First-principles data

1. Tl3Pu2SnTe6 (C2/m): r2SCAN+rVV10 average Bader charge of Tl 0.47 e, average Bader charge of Pu 1.58 e, average Bader charge of Sn 0.75 e, average Bader charge of Te -0.89 e
2. GeTe2F12 (Pnnm): r²SCAN average Bader charge of Ge 2.82 e, average Bader charge of Te 2.82 e, average Bader charge of F -0.70 e